DFT results

Al<sub>7</sub>Ni<sub>3</sub>Pt<sub>2</sub>Ir<sub>2</sub> (P4/mmm) by DFT-r2SCAN => DOS near E<sub>F</sub> (about ±0.4 eV) 0.317 states/eV per atom, Hill-averaged shear modulus G<sub>H</sub> 81.34 GPa, modulus of elasticity (Hill average) 215.4 GPa, single-crystal elastic constant C11 301.8 GPa, single-crystal elastic constant C12 139.3 GPa, single-crystal elastic constant C13 181.4 GPa
CoCu3 (Pm-3m), spins up-up-down-down by BEEF-vdW => DOS near E<sub>F</sub> (about ±0.4 eV) 1.096 states/eV per atom, largest single-site spin moment (m<sub>max</sub>) 1.571 μ_B, relative energy vs. the run started with all spins parallel 1.509 meV per Co atom
GaMnZrC (P-6m2) by DFT-PBEsol => DOS near E<sub>F</sub> (about ±0.4 eV) 0.607 states/eV per atom, spin polarization around the Fermi energy -22.93 %, largest single-site spin moment (m<sub>max</sub>) 1.362 μ_B
Ga<sub>2</sub>CaSr<sub>2</sub>Ge<sub>2</sub> (Immm) by DFT-r2SCAN => DOS near E<sub>F</sub> (about ±0.4 eV) 0.273 states/eV per atom
Ni2BiCuIn8 (P422) by rVV10 => DOS near E<sub>F</sub> (about ±0.4 eV) 0.472 states/eV per atom
In<sub>8</sub>AuCu<sub>3</sub> (P422) by DFT-HSE06 => DOS near E<sub>F</sub> (about ±0.4 eV) 0.299 states/eV per atom, enthalpy of mixing ΔH<sub>mix</sub> from the I4/mcm end members AuIn<sub>2</sub> and CuIn<sub>2</sub> -6.513 meV atom⁻¹
Ag<sub>2</sub>RhSrF<sub>8</sub> (I-4m2), under 6 GPa pressure by DFT-r2SCAN => DOS near E<sub>F</sub> (about ±0.4 eV) 0.379 states/eV per atom, spin polarization around the Fermi energy 86.15 %, largest single-site spin moment (m<sub>max</sub>) 1.019 μ_B
Nb<sub>4</sub>S<sub>3</sub>Se<sub>5</sub> (P3m1), [1-100] axis strained uniaxially by -1.2% by HISS => DOS near E<sub>F</sub> (about ±0.4 eV) 0.597 states/eV per atom
Pt<sub>5</sub>RuTi<sub>2</sub> (Pbam) by OFR2 => DOS near E<sub>F</sub> (about ±0.4 eV) 0.528 states/eV per atom
MgTi2O4 (Cmcm) by TPSS => DOS near E<sub>F</sub> (about ±0.4 eV) 0.416 states/eV per atom
TaSi<sub>7</sub>C<sub>8</sub> (R3m), N on the C site (N<sub>C</sub>) (site 7 of 8), N doping level: 12.5% by BLYP => DOS near E<sub>F</sub> (about ±0.4 eV) 0.112 states/eV per atom
InMgCa (I4/mmm), Cd on the Mg site (Cd<sub>Mg</sub>), sublattice concentration 1/10 by DFT-HSE06 => DOS near E<sub>F</sub> (about ±0.4 eV) 0.485 states/eV per atom